Computed values

## AgPbVO4 (space group P-1)
r2SCAN results
formation enthalpy: -1.72 eV atom⁻¹

## cubic Li14MgO8 (space group F-43m)
HSE06 results
theoretical band gap: 6.60 eV